DFT results

formula, space group, functional, theoretical bandgap [eV]
Zr-Pt-Zn-Al compound Zr3Pt3ZnAl2, Amm2, r2SCAN, 0.0